Calculated properties

Task: estimate the r²SCAN result for Cl3F2Pu2 [C2/m].
Answer: electron mass (at 25° from [101]) 4.6 m_e and electron mass (along b) 22 m_e

Q: What does r²SCAN give for Cl12PtSc7 [R-3]?
A: The electron mass (in the ab plane) is 6.5 m_e and the electron mass (along c) is 3.0 m_e.

Q: What does r²SCAN give for Na3VO3S [R3c]?
A: The electron mass (in the ab plane) is 8.2 m_e and the electron mass (along c) is 6.3 m_e.

Q: What does r2SCAN+rVV10 give for antimony oxysulfide [Cmc21]?
A: The electron mass (along b) is 0.17 m_e, the electron mass (along a) is 0.29 m_e and the electron mass (along c) is 0.89 m_e.

Q: What does r2SCAN+rVV10 give for CaK2Se4Zr [P2/m]?
A: The electron mass (along b) is 0.27 m_e, the electron mass (along [101]) is 1.2 m_e and the electron mass (at 4° from [10−1]) is 7.1 m_e.

Task: estimate the r2SCAN+U result for kagome-staircase nickel orthovanadate.
Answer: electron mass (along a) 4.3 m_e, electron mass (along b) 7.4 m_e and electron mass (along c) 9.1 m_e

Task: estimate the r2SCAN+U result for Ba3CoO9Ru2 [P-3m1].
Answer: electron mass (in the ab plane) 8.5 m_e

Q: What does r²SCAN give for zinc metastannate [R-3c]?
A: The electron mass (in the ab plane) is 0.21 m_e and the electron mass (along c) is 0.23 m_e.

Task: estimate the r2SCAN+rVV10 result for LiTl2PaS4 [P2/m].
Answer: electron mass (at 8° from [101]) 1.3 m_e, electron mass (along b) 3.7 m_e and electron mass (at 18° from [10−1]) 3.9 m_e

Q: What does r²SCAN give for MnGa2S4 [C2/c]?
A: The electron mass (at 29° from the normal to the ab plane) is 0.34 m_e, the electron mass (at 7° from [10−1]) is 0.43 m_e and the electron mass (along b) is 0.70 m_e.

Q: What does r2SCAN+U give for MnFeTi(PO4)3 [R3c]?
A: The electron mass (along c) is 27 m_e.

Q: What does r2SCAN+U+rVV10 give for Br6RbVY [P-31c]?
A: The electron mass (in the ab plane) is 7.9 m_e and the electron mass (along c) is 30 m_e.